Computed values

In2GeO [I-42d]
functional: SevenNet-l3i5 (machine-learned potential)
elastic constant C11: 44.57 GPa
elastic constant C12: 49.53 GPa
elastic constant C13: 41.88 GPa
elastic constant C33: 67.44 GPa
elastic constant C44: 12.95 GPa

CuSn2 [Fm-3m]
functional: mBEEF
formation energy: -0.01 eV/atom

MgCdTeS [R3m]
functional: strained cells' stresses (r2SCAN+rVV10)
longitudinal modulus, as AMSET was given it: 68 GPa

RhTe [P63/mmc]
functional: DFT-r2SCAN
remark: metallic, and in good metals electrons carry most of the heat
electronic thermal conductivity by Wiedemann Franz at 300 K: 30 W/(m K)
bulk over shear modulus: 3.54
longitudinal sound speed: 4.40 km/s
transverse sound speed: 1.99 km/s
mean sound speed: 2.25 km/s
Debye temperature: 247 K
minimum lattice thermal conductivity: 0.63 W/(m K)

Cs2Cu3NiF10 [P-1]
functional: r2SCAN+U
largest atomic moment: 1.73 μB
magnetisation: 0.05 T
lead of parallel spins over the best other order: -19 meV per magnetic atom

NbRu6Ga5 [Cmmm]
functional: DFT-r2SCAN
elastic constant (C11): 377 GPa
elastic constant (C12): 151 GPa
elastic constant (C13): 169 GPa
elastic constant (C22): 384 GPa
elastic constant (C23): 170 GPa
elastic constant (C33): 364 GPa

Ni9In2Sb [P4/mmm]
functional: DFT-r2SCAN
plasma frequency: 2.10 eV
rms Fermi velocity: 1.96 ×10⁵ m/s
resistivity times mean free path: 25.9 ×10⁻¹⁶ Ω m²
lowest plasma frequency: 1.46 eV
highest plasma frequency: 2.35 eV
resistivity times mean free path along best axis: 19.7 ×10⁻¹⁶ Ω m²

Bi3FeO6 [Cmc21]
functional: r2SCAN+U
field gradient Vzz (Fe): -8.52 ×10²¹ V/m²
field gradient's asymmetry (Fe): 0.62

YScC3N6 [Cm]
functional: vdW-DF-cx
theoretical band gap: 2.00 eV

Sc3Zr3RuTe2 [P-62m]
functional: DFT-r2SCAN
colour CIELAB (L*): 78
colour CIELAB (a*): 2
colour CIELAB (b*): 5
colour CIELAB (C*): 5

AgCuF3 [C2/c]
functional: r2SCAN+U
mean Bader charge (Ag): 0.80 e
mean Bader charge (Cu): 1.44 e
mean Bader charge (F): -0.75 e

K2AgPbBr5 [Cmc21]
functional: r2SCAN+rVV10
energy above hull: 7 meV/atom
cohesive energy: 3.06 eV/atom
density: 4.63 g/cm³
formation energy with spin-orbit coupling: -1.298 eV/atom

palladium (100)/tin diselenide (0001) interface
functional: r2SCAN+rVV10
remark: this method failed a lab check: work of separation
work of separation: 2.15 J/m²

Mn2CrO5 [P2/c]
functional: r2SCAN+U and HSE06
strongest infrared line: 492 cm-1
strongest infrared line's intensity: 1183 km/mol
total infrared intensity: 6908 km/mol
highest polar longitudinal frequency: 718 cm-1

Cu2CdSiSeSTe2 [P1]
functional: HISS
hole mass (harmonic mean over directions): 0.306 m_e
shear modulus (Hill average): 27.10 GPa
Young's modulus (Hill average): 70.75 GPa
highest zone-centre vibration of the computed cell: 482.8 cm⁻¹
energy of mixing from Cu2CdSiS2Te2 and Cu2CdSiSe2Te2 in the C2 structure: 0.716 meV/atom
Poisson's ratio (Hill average): 0.305

ScRuRhSb [F-43m]
functional: DFT-r2SCAN
mean Bader charge (Sc): 1.54 e
mean Bader charge (Ru): -0.81 e
mean Bader charge (Rh): -0.85 e
mean Bader charge (Sb): 0.12 e

Sc6GaSe3S2 [C2/m]
functional: DFT-r2SCAN
interband ε2 (0.5 eV): 29
interband ε2 (0.75 eV): 16
interband ε2 (1 eV): 20
interband ε2 (1.25 eV): 15
interband ε2 (1.5 eV): 13
interband ε2 (2 eV): 8.6

LaNpF6 [Imm2]
functional: r2SCAN shifted to the HSE06 gap
refractive index at long wavelengths: 1.65
electronic permittivity: 2.72
refractive index at 589 nm: 1.66
birefringence at long wavelengths: 0.010
birefringence at 589 nm: 0.011
Abbe number: 67

Sr3In4Sn2 [C2/m]
functional: DFT-r2SCAN
unscreened plasma energy of free electrons: 1.75 eV
least unscreened plasma energy over polarisations: 1.44 eV
lowest plasmon: 11.18 eV
sunlight absorbed by an opaque piece: 45 %
daylight through a 10 nm film: 15 %
width of hyperbolic range: 0.00 eV

FeMoO4F [P4/nmm]
functional: r2SCAN+U
theoretical least direct gap: 2.38 eV

MgPt3O6 [Cmmm], V_Mg, at the chemical potentials of the host's decomposition phases
functional: r2SCAN with HSE06 band edges
remark: further charges may be stable
formation energy with Fermi level in mid gap: 1.46 eV

Li5Fe5Ti2O12 [C2]
functional: r2SCAN+U
energy above hull: 28 meV/atom
density: 4.42 g/cm³

BiInO3 [Pna21], +0.8% uniaxial strain parallel to [010]
functional: DFT-HSE06
theoretical band gap: 4.18 eV

CaLa2CoO6 [P-1]
functional: DFT-HSE06
theoretical least direct gap: 3.16 eV